Calculated properties

A neutral Ca-on-Mg antisite in Ca2MgSbBi (Cmc21) (30-atom cell, from the pure elements) was studied in r2SCAN, where its formation energy equals -0.27 eV.

Within r²SCAN+rVV10, NpPo (R-3m) is found to have a colour CIELAB (L*) of 62, a colour CIELAB (a*) of 2, a colour CIELAB (b*) of 8 and a colour CIELAB (C*) of 9.

Ca2FeCo3Si2P2 (C2) (+2.4% biaxial strain in the (001) plane, other dimensions held) was studied in PET-MAD-S 1.6 (machine-learned potential), where its energy relative to the unstrained cell equals 12.81 meV/atom and its mean in-plane stress, positive in tension equals 5.607 GPa.

Within r2SCAN, InNi4La2As3 (P-4m2) is found to have an interband ε2 (3 eV) of 9.6 and an interband ε2 (5 eV) of 7.9.